Calculated properties

r2SCAN+rVV10 run on 3R graphite (carbon) (C) finished: density at 300 K = 2.25 g/cm³, static bulk modulus = 38 GPa, bulk modulus at 0 K = 36 GPa, bulk modulus at 300 K = 34 GPa, heat capacity at constant pressure at 300 K = 8.5 J/(mol K), specific heat at 300 K = 0.708 J/(g K); vs experimental value: C (diamond, Fd-3m): bulk modulus 446 GPa; C (graphite, P63/mmc): density 2.267 g/cm³ (288 K, natural mineral); C (phase not stated): heat capacity 8.52 J/(mol K) (298 K)
DFT-r2SCAN run on MgCuP (Pnma) finished: density at 300 K = 4.40 g/cm³, static bulk modulus = 101 GPa, bulk modulus at 0 K = 98 GPa, bulk modulus at 300 K = 94 GPa, heat capacity at constant pressure at 300 K = 70.8 J/(mol K), specific heat at 300 K = 0.596 J/(g K)
DFT-r2SCAN run on epsilon-silver vanadium oxide (Ag2V4O11) finished: density at 300 K = 4.77 g/cm³, static bulk modulus = 75 GPa, bulk modulus at 0 K = 74 GPa, bulk modulus at 300 K = 73 GPa, heat capacity at constant pressure at 300 K = 328 J/(mol K), specific heat at 300 K = 0.552 J/(g K)